r²SCAN+rVV10 predicts that SnInWZnOx glass (Sn:In:W:Zn = 68:18:8:6) (remark: a learned potential made the glass) has a Cahill-Watson-Pohl minimum thermal conductivity at T = 300 K of 0.92 W/m-K, a Cahill–Pohl κ_min in the high-temperature limit of 1.0 W/m-K, a speed of sound (longitudinal) of 4.97 km/s and a S-wave velocity of 2.54 km/s.
DD-RSH-CAM gives Al on the Zn site (Al_Zn) in As2 O8 Sr1 Zn2 (space group P21/c) (crystallographic site 4e, x/a = 0.08, y/b = 0.69, z/c = 0.05) a (1-/1+) CTL above the VBM of 6.56 eV and a (1-/1+) CTL below the CBM of 1.14 eV.